Simulation summary

Formula & System & Theory & Remark & Energy of mixing from BN and AlN as such sheets [meV/atom] \\
\hline
AlBN2 & 2D sheet & rSCAN & doubtful: it includes the strain energy of another functional's geometry & 304.9 \\